DFT results

PET-MAD-S 1.6 (machine-learned potential) gives Sn3GeF8 (C2) a cell volume of 420.3 Å³ and a number of formula units Z of 2.

DFT-HSE06 predicts that Na2Pb2S3 (C2/m) has a unit cell volume (14 atoms) of 404.9 Å³.